DFT results

W₆SrO₁₂ [R3̄], ion: O, by: vacancy, directions: 1
functional: r2SCAN (on a learned potential's structures, which DFT didn't relax again where its forces were small, with any size correction from that potential's own relaxations)
O vacancy migration barrier along the lowest-energy path: 1.62 eV